Calculated properties

LaLu2NO2 (space group P-3m1)
functional: DFT (PBEsol)
elastic stiffness coefficient c33: 269.5 GPa
elastic stiffness coefficient c44: 124.9 GPa
ħω_p (directional average): 3.872 eV
ħω_p,ab: 4.097 eV
bare c-axis plasma frequency ωp,c: 3.376 eV
orientation-averaged ρλ product: 24.02 10⁻¹⁶ Ω m²

Hf5Zn (space group P-62m)
functional: DFT (PBEsol)
elastic stiffness coefficient c33: 197.2 GPa
elastic stiffness coefficient c44: 51.63 GPa
ħω_p (directional average): 1.667 eV
ħω_p,ab: 1.549 eV
bare c-axis plasma frequency ωp,c: 1.881 eV
orientation-averaged ρλ product: 40.65 10⁻¹⁶ Ω m²

RbTlO (space group R3m)
functional: HSE12s+SOC
elastic stiffness coefficient c33: 57.45 GPa
elastic stiffness coefficient c44: 11.09 GPa
Poisson's ratio (Voigt–Reuss–Hill average): 0.324
longitudinal acoustic velocity (polycrystalline average): 2.490 km/s
polycrystalline shear wave velocity: 1.271 km/s
Debye temperature from elastic constants: 147.1 K

Ta8Ru3Cu (space group P4/mmm)
functional: r2SCAN meta-GGA
elastic stiffness coefficient c33: 324.1 GPa
elastic stiffness coefficient c44: 105.7 GPa
Poisson's ratio (Voigt–Reuss–Hill average): 0.370

Ta2GeSeTe (space group P3m1)
functional: r²SCAN+D3(BJ)
elastic stiffness coefficient c33: 67.24 GPa
elastic stiffness coefficient c44: 16.86 GPa
Poisson's ratio (Voigt–Reuss–Hill average): 0.265

Ca3PtGa3Sn2 (space group P-62m)
functional: DFT (PBEsol)
elastic stiffness coefficient c33: 114.8 GPa
elastic stiffness coefficient c44: 53.63 GPa
Poisson's ratio (Voigt–Reuss–Hill average): 0.255
longitudinal acoustic velocity (polycrystalline average): 4.109 km/s
polycrystalline shear wave velocity: 2.358 km/s
Debye temperature from elastic constants: 278.6 K

CsScZnF6 (space group P312)
functional: optB88-vdW
elastic stiffness coefficient c33: 44.44 GPa
elastic stiffness coefficient c44: 18.76 GPa
Poisson's ratio (Voigt–Reuss–Hill average): 0.354
longitudinal acoustic velocity (polycrystalline average): 4.198 km/s
polycrystalline shear wave velocity: 1.996 km/s
Debye temperature from elastic constants: 254.9 K

LiAgAlGaS4 (space group I-4)
functional: r2SCAN meta-GGA
elastic stiffness coefficient c33: 74.51 GPa
elastic stiffness coefficient c44: 32.91 GPa
Poisson's ratio (Voigt–Reuss–Hill average): 0.323
longitudinal acoustic velocity (polycrystalline average): 5.088 km/s
polycrystalline shear wave velocity: 2.602 km/s
Debye temperature from elastic constants: 316.3 K